First-principles data

Task: estimate the r2SCAN meta-GGA result for Pd6AuIn2 (C2/m).
Answer: average volume per atom 16.3 Å3/atom

Q: What does r2SCAN meta-GGA give for Ti4Mn3Al (P4/mmm)?
A: The average volume per atom is 14.2 Å3/atom.

Q: What does r2SCAN+rVV10 give for AcHI (R-3m)?
A: The average volume per atom is 29.9 Å3/atom.

Task: estimate the r2SCAN meta-GGA result for PdAu₂Zn (I4/mmm, No. 139).
Answer: average volume per atom 15.9 Å3/atom

Task: estimate the DFT (PBEsol) result for Cu₃Ni₃Sn₂ (Fmmm, No. 69) (-1.5% biaxial strain in the (100) plane).
Answer: average volume per atom 12.9 Å3/atom

Q: What does r2SCAN meta-GGA give for YAg₃Se₃ (P3̄1m, No. 162)?
A: The average volume per atom is 23.7 Å3/atom.

Task: estimate the r2SCAN meta-GGA result for BaZn₁₃ (Fm3̄c, No. 226).
Answer: average volume per atom 16.2 Å3/atom

Task: estimate the r2SCAN meta-GGA result for Nd₂CuScS₅ (Cmc2₁, No. 36).
Answer: average volume per atom 20.4 Å3/atom

Q: What does r2SCAN meta-GGA give for HfNbV2C4 (Pmm2)?
A: The average volume per atom is 10.4 Å3/atom.

Q: What does DFT-LDA give for MgCdGe₂BiAs₃ (P1, No. 1)?
A: The average volume per atom is 26.0 Å3/atom.

Task: estimate the vdW-DF3-opt2 result for PtTeSe (P3m1, No. 156).
Answer: average volume per atom 22.5 Å3/atom

Task: estimate the MEAM (force field) result for Cr₅Fe (Cmmm, No. 65).
Answer: average volume per atom 11.9 Å3/atom